First-principles data

V4OF11 [P1]
functional: r2SCAN+U
energy above hull: 2 meV/atom
density: 3.56 g/cm³

IrEuNaH6 [F-43m, cubic]
functional: r2SCAN
energy above hull: 0.0 meV/atom
cohesive energy: 3.35 eV/atom
density: 6.20 g/cm³
formation energy with spin-orbit coupling: -0.636 eV/atom

C6H14Mn2N2O10P2 [P21/c, monoclinic]
functional: r2SCAN+rVV10
energy above hull: 157 meV/atom
cohesive energy: 4.61 eV/atom
density: 2.28 g/cm³

H2SO5 [Pbca, orthorhombic]
functional: r2SCAN+rVV10
energy above hull: 141 meV/atom
cohesive energy: 3.70 eV/atom
density: 2.33 g/cm³

BiAc3Rb4S8 [R-3m, rhombohedral]
functional: r2SCAN+rVV10
energy above hull: 7 meV/atom
cohesive energy: 4.49 eV/atom
density: 4.91 g/cm³
formation energy with spin-orbit coupling: -1.841 eV/atom

CaLi2H4 [I41/amd, tetragonal]
functional: r2SCAN
energy above hull: 55 meV/atom
cohesive energy: 2.58 eV/atom
density: 1.31 g/cm³

MoPu3Ba4O12 [Im-3m, cubic]
functional: r2SCAN
energy above hull: 66 meV/atom
cohesive energy: 5.98 eV/atom
density: 8.09 g/cm³
formation energy with spin-orbit coupling: -3.123 eV/atom

C15H13ClN2O3 [P-1, triclinic]
functional: r2SCAN+rVV10
energy above hull: 282 meV/atom
cohesive energy: 5.04 eV/atom
density: 1.55 g/cm³

Nb3SBr7 [P3m1, trigonal]
functional: r2SCAN+rVV10
energy above hull: 0.0 meV/atom
cohesive energy: 4.27 eV/atom
density: 5.22 g/cm³

NpNaCs2Br6 [Fm-3m, cubic]
functional: r2SCAN+rVV10
energy above hull: 17 meV/atom
cohesive energy: 3.63 eV/atom
density: 4.52 g/cm³
formation energy with spin-orbit coupling: -1.960 eV/atom

InTbBa2S5 [Cmc21, orthorhombic]
functional: r2SCAN+rVV10
remark: 4f levels left out
energy above hull: 5 meV/atom
density: 4.92 g/cm³

Sr2ZnSi2O7 [P-421m]
functional: r2SCAN
energy above hull: 0.0 meV/atom
cohesive energy: 5.88 eV/atom
density: 4.10 g/cm³

C21H16N2O [Cc, monoclinic]
functional: r2SCAN+rVV10
energy above hull: 152 meV/atom
cohesive energy: 5.36 eV/atom
density: 1.44 g/cm³

Rb2XeF8 [Imm2, orthorhombic]
functional: r2SCAN
energy above hull: 0.0 meV/atom
cohesive energy: 2.40 eV/atom
density: 3.92 g/cm³
formation energy with spin-orbit coupling: -1.618 eV/atom

Na2GeTeO6 [P-31c, trigonal]
functional: r2SCAN
energy above hull: 0.0 meV/atom
cohesive energy: 4.22 eV/atom
density: 4.75 g/cm³
formation energy with spin-orbit coupling: -1.678 eV/atom

NiCuTl2Cl6 [I4/mmm, tetragonal]
functional: r2SCAN+U
energy above hull: 37 meV/atom
density: 5.30 g/cm³
formation energy with spin-orbit coupling: -0.942 eV/atom

C7H8S3 [P212121, orthorhombic]
functional: r2SCAN+rVV10
energy above hull: 146 meV/atom
cohesive energy: 4.55 eV/atom
density: 1.57 g/cm³

SnBiAgTe3 [P21/m, monoclinic]
functional: r2SCAN+rVV10
energy above hull: 58 meV/atom
cohesive energy: 2.96 eV/atom
density: 7.35 g/cm³
formation energy with spin-orbit coupling: -0.136 eV/atom

ScCuOSe [P2221, orthorhombic]
functional: r2SCAN
energy above hull: 147 meV/atom
cohesive energy: 5.25 eV/atom
density: 4.50 g/cm³

Lu2O2(SO4) (lutetium oxysulfate) [C2/c, monoclinic]
functional: r2SCAN
energy above hull: 0.0 meV/atom
cohesive energy: 6.07 eV/atom
density: 7.87 g/cm³

CaAtCl [C2/m, monoclinic]
functional: r2SCAN+rVV10
energy above hull: 24 meV/atom
density: 4.45 g/cm³
formation energy with spin-orbit coupling: -2.095 eV/atom

Li2SrGeO4 (lithium strontium germanate) [P3121, trigonal]
functional: r2SCAN
energy above hull: 0.0 meV/atom
cohesive energy: 4.96 eV/atom
density: 4.14 g/cm³

C8H12B2N4O5 [P21212, orthorhombic]
functional: r2SCAN+rVV10
energy above hull: 228 meV/atom
cohesive energy: 4.94 eV/atom
density: 1.61 g/cm³

Cs3NaPt2(CN)8·3H2O [C2/c, monoclinic]
functional: r2SCAN+rVV10
energy above hull: 98 meV/atom
cohesive energy: 4.97 eV/atom
density: 3.68 g/cm³
formation energy with spin-orbit coupling: -0.501 eV/atom